Computed values

## CaAl$_2$SiGeO$_8$ (#143)
DFT (PBEsol) results
cell volume: 172.3 Å³
number of formula units Z: 1
volume per atom: 13.26 Å³

## AuCuIn8 (C222)
PET-OMat-S (machine-learned potential) results
unit cell volume: 502.9 Å³
number of atoms in the cell: 20

## MgCdHgSe$_3$ (#156)
PBEsol+D3(BJ) results
volume of the conventional unit cell: 161.5 Å³
number of atoms in the cell: 6
volume per atom: 26.92 Å³

## CmCl3 (P63/m)
DFT (PBEsol) results
volume of the unit cell (8 atoms): 192.3 Å³

## CuCd$_2$GaS$_4$ (#8)
SevenNet-0 (machine-learned potential) results
conventional cell volume (Z = 2): 362.9 Å³

## Sc5Ta2C6Br (R-3m)
r2SCAN meta-GGA results
unit cell volume (hexagonal axes, 42 atoms): 556.5 Å³
volume per atom: 13.25 Å³

## HgInAlTe4 (I-4)
HSE06 hybrid DFT results
unit cell volume: 487.6 Å³
number of atoms in the cell: 14

## TlNbO3 (P4mm)
r2SCAN meta-GGA results
conventional cell volume (5 atoms): 80.50 Å³
volume per atom: 16.10 Å³

## β-AgGaO$_2$
r2SCAN meta-GGA results
conventional cell volume: 217.9 Å³
number of formula units Z: 4

## B1 ZrN
DFT (PBE) results
unit-cell volume: 96.97 Å³
number of atoms in the cell: 8

## MnPt (#221)
DFT (PBEsol) results
remark: not the ground state
cell volume V: 29.11 Å³
number of atoms in the cell: 2

## BiTeI (#186)
PET-OMat-S+D3(BJ) (machine-learned potential) results
volume of the unit cell: 224.0 Å³
number of formula units Z: 2

## B1 PbTe
DFT (PBEsol) results
cell volume V (8 atoms): 267.2 Å³

## Li$_2$GeS$_3$ (#36)
r2SCAN meta-GGA results
cell volume V (Z = 4): 490.3 Å³

## Ba$_2$FeTaO$_6$ (#123)
BLYP results
remark: not the ground state
unit cell volume: 144.0 Å³
number of formula units Z: 1
volume per atom: 14.40 Å³

## Ba$_2$YInS$_5$ (#36)
r2SCAN+rVV10 results
unit cell volume: 954.0 Å³
number of atoms in the cell: 36
volume per atom: 26.50 Å³